DFT results

| Compound | Symmetry | Method | Result |
|---|---|---|---|
| CoNb₂Pd₉ | No. 139 | r2SCAN | magnetic moment 0.0 μB per atom |
| PdAm(IO3)4 | P1 | r2SCAN | average QTAIM atomic volume of Pd 21.5 Å3; average QTAIM atomic volume of Am 18.2 Å3; average QTAIM atomic volume of I 17.1 Å3; average QTAIM atomic volume of O 15.1 Å3 |
| GaMn₆Sn₅Zr | No. 187 | r2SCAN | bulk elastic modulus 70 GPa |
| GaSnSbO6 | P-31c | r²SCAN shifted to the HSE06 gap | ordinary refractive index at 589 nm 2.02; nc(589 nm) 1.98 |